Calculated properties

- CuCoSc2 [P4/mmm, no. 123]: r²SCAN+rVV10 energy of formation -0.29 eV/atom
- TlSmSe2 [R-3m]: r²SCAN+rVV10 electron mass in the lightest direction 0.50 mₑ, electron mass in the heaviest direction 5.28 mₑ, density-of-states mass of the electrons 2.63 mₑ, electrons' distance to the next band at their edge 0.47 eV, electrons' least distance to the next band, among the states near their edge 0.37 eV, hole mass in the lightest direction 0.18 mₑ
- Cs2TeO4 [P4122], temperature: 300: Boltzmann equation in r²SCAN mean lattice thermal conductivity in r2SCAN at 300 K 0.59 W/(m K), lattice thermal conductivity in its worst direction at 300 K by the Boltzmann equation in r2SCAN 0.36 W/(m K), ratio of the best direction's lattice thermal conductivity to the worst's at 300 K by the Boltzmann equation in r2SCAN 2.87, mean width of the phonons, as a share of their frequency, at 300 K by the Boltzmann equation in r2SCAN 4.1 %, share of the lattice thermal conductivity that is tunnelling between modes at 300 K by the Boltzmann equation in r2SCAN 34 %
- BaCl2 [Pnma], neutral Ba vacancy, 24-atom cell: PBE+D3 calculated widest gap near the Fermi level 2.935 eV, calculated gap between filled and empty levels 2.179 eV
- MoSb [P-6m2, no. 187]: PBEsol density 9.387 g/cm³, mean distance to the nearest neighbour 2.710 Å, lattice constant a 3.525 Å, lattice constant c 3.579 Å, mean distance from the Sb site to its 6 nearest neighbours 2.710 Å
- rock-salt YAs [Fm-3m]: r²SCAN (remark: without LO-TO splitting) top optical phonon 176 cm-1
- AlBeNaN2 [P2/m, no. 10]: r²SCAN net moment 0.00 μB/atom
- GaAs doped with germanium to a concentration of 1×10¹⁵ cm⁻³ at a strain of +0.5%: VASP (r²SCAN) (remark: the next with an even envelope) splitting to the next level 19.9 meV
- antifluorite Ir2P, (111) surface, film thickness 16.1 Å: PET-OMat-S (machine-learned potential) surface energy 1.92 J/m2
- Pd3Fe11Li2N4 [Pmmm, no. 47]: r²SCAN energy of formation -0.18 eV/atom
- InAl2PAs2 [I-4m2]: PBEsol (remark: doubtful) mean electronic relative permittivity 10.49, long-wavelength refractive index (mean over directions) 3.238
- AlB2 [P6/mmm]: PBEsol energy of formation -0.07 eV/atom; vs experimental value: formation enthalpy = -67 kJ/mol (hexagonal)